Computed values

1. half-Heusler BiMgLi: r2SCAN+rVV10 shifted to the HSE06 gap direct absorption at 589 nm 7.0 per μm, efficiency of an ideal solar cell 0.5 μm thick by direct absorption 30.0 %